First-principles data

We ran r²SCAN+U+rVV10 on CsDyMnCl6 (P312) and found that its electrons per atom (filled shells, Cs 5p) is 6.0, its band centre from the valence band top (filled shells, Cs 5p) is -6.51 eV, its electrons per atom (filled shells, Dy 5d) is 1.7, its electrons per atom (filled shells, Mn 3d) is 5.2, its band centre from the valence band top (filled shells, Mn 3d) is -2.53 eV and its electrons per atom (filled shells, Cl 3p) is 5.6.
We ran r²SCAN+rVV10 on cubic TaC(100) with a cubic Sc3InN(100) overlayer and found that its work of separation is 3.93 J/m², its shortest distance across is 2.23 Å and its contact potential is -0.20 eV.